DFT results

Calculations on Hf₆OsTe₂ in #189 with DFT (PBEsol) yield a unit-cell volume of 184.3 Å³ and a number of formula units Z of 1. With PET-MAD-S 1.6 (machine-learned potential), we obtain for Sr2N2F in C2/c a volume of the conventional unit cell (20 atoms) of 359.4 Å³. Calculations on RbRhS₂ in #160 with BEEF-vdW yield a cell volume V (hexagonal axes) of 263.4 Å³ and a number of formula units Z of 3. Calculations on Te₄Ti₂V in #2 with PET-OMat-S (machine-learned potential) yield a cell volume of 168.7 Å³ and a number of atoms in the cell of 7. Calculations on At₂CaH₂ in #12 with r²SCAN+rVV10 yield a conventional cell volume of 319.9 Å³ and a number of formula units Z of 2. Calculations on As₂BGa₅N₄ in #156 with DFT (PBEsol) yield a cell volume V of 160.7 Å³ and a number of atoms in the cell of 12. Calculations on CuOSSc in #160 with MACE-MPA-0 (machine-learned potential) yield a unit cell volume (hexagonal axes) of 202.9 Å³, a number of atoms in the cell of 12 and a volume per atom of 16.91 Å³. Calculations on CdCo₃O₄ in #115 with MS1 (remark: not the ground state) yield a unit cell volume of 104.8 Å³ and a number of formula units Z of 1.